monoclinic Ni₂Sr₂As₂N (space group C2/m, #12) was studied in DFT (PBEsol), where its volume of the conventional unit cell (Z = 2) equals 255.4 Å³ and its volume per atom equals 18.24 Å³.
rhombohedral CdPbTe₂ (space group R3̄m, #166) was studied in MACE-MPA-0 (machine-learned potential), where its volume of the conventional unit cell (hexagonal axes, 12 atoms) equals 382.5 Å³ and its volume per atom equals 31.88 Å³.
trigonal Bi₄InAu₃ (space group P3̄m1, #164) was studied in PET-MAD-S 1.6 (machine-learned potential), where its cell volume V equals 434.0 Å³ and its number of formula units Z equals 2.
rutile-type MnF₂ was studied in PBE+D3 (remark: D3 may have made this false), where its unit cell volume (Z = 2) equals 79.20 Å³ and its volume per atom equals 13.20 Å³.
Within r2SCAN meta-GGA, rhombohedral Al₂InBP₄ (space group R3m, #160) is found to have a conventional cell volume (hexagonal axes, Z = 3) of 470.6 Å³.
Within r2SCAN meta-GGA, monoclinic Al₂Ca₃P₄ (space group C2/c, #15) is found to have a unit-cell volume (Z = 4) of 801.4 Å³ and a volume per atom of 22.26 Å³.
Within r2SCAN meta-GGA, tetragonal SnNa₂GeO₅ (space group P4/nmm, #129) is found to have a conventional cell volume of 235.8 Å³ and a number of formula units Z of 2.
Within rev-vdW-DF2, monoclinic Nb₂AsP (space group Cm, #8) is found to have a unit cell volume of 271.8 Å³, a number of formula units Z of 4 and a volume per atom of 16.98 Å³.
Within r2SCAN meta-GGA, rhombohedral Ni₆Co₆LaB₆ (space group R3̄m, #166) is found to have a unit cell volume (hexagonal axes) of 568.3 Å³ and a number of formula units Z of 3.
nantokite (CuCl) was studied in SCAN, where its volume of the unit cell (8 atoms) equals 152.8 Å³ and its volume per atom equals 19.10 Å³.
tetragonal Zn₂BeMgS₄ (space group I4̄2m, #121) was studied in r2SCAN meta-GGA, where its volume of the unit cell equals 301.3 Å³ and its number of formula units Z equals 2.
fluorite-type CoSi2 (space group Fm-3m) was studied in GFN1-xTB (tight binding), where its unit cell volume equals 164.1 Å³, its number of formula units Z equals 4 and its volume per atom equals 13.68 Å³.
hexagonal VTe₂ (space group P6₃mc, #186) was studied in HSE06+D3(BJ) (remark: doubtful), where its volume of the unit cell equals 144.5 Å³ and its number of formula units Z equals 2.
Within SCAN, cubic HgPt₃ (space group Pm3̄m, #221) is found to have a conventional cell volume of 63.89 Å³ and a number of formula units Z of 1.
Within r2SCAN0, monoclinic BiPb₂Ba₄AsSb₂ (space group Pm, #6) is found to have a volume of the conventional unit cell of 409.6 Å³, a number of atoms in the cell of 10 and a volume per atom of 40.96 Å³.
Within PET-MAD-S 1.6 (machine-learned potential), Cs2KCl3 (space group P-3m1) is found to have a volume of the unit cell of 231.0 Å³ and a number of atoms in the cell of 6.
tetragonal NbHf₃S₈ (space group P4̄m2, #115) was studied in DFT (PBE), where its volume of the conventional unit cell equals 239.6 Å³ and its number of atoms in the cell equals 12.
orthorhombic SnLi₂Tl₂S₄ (space group Ibam, #72) was studied in DFT (PBE), where its volume of the conventional unit cell equals 915.6 Å³ and its number of formula units Z equals 4.
Within r2SCAN meta-GGA, NaLiTlSb (space group F-43m) is found to have a volume of the conventional unit cell of 390.6 Å³ and a number of formula units Z of 4.
hexagonal Hf₂NS (space group P6₃/mmc, #194) was studied in r2SCAN meta-GGA, where its volume of the unit cell (Z = 2) equals 114.9 Å³.
Within r2SCAN meta-GGA, CsCl-type TcV is found to have a volume of the unit cell (Z = 1) of 27.16 Å³.
Within r2SCAN0, spinel Cr₂ZnO₄ is found to have a unit cell volume (56 atoms) of 569.0 Å³.
Within r2SCAN meta-GGA, Sn6S3SeTe2 (space group C2/m) is found to have a unit cell volume (24 atoms) of 659.2 Å³.
SrGa12O19 (space group P63mc) was studied in r2SCAN meta-GGA, where its unit-cell volume equals 664.3 Å³, its number of formula units Z equals 2 and its volume per atom equals 10.38 Å³.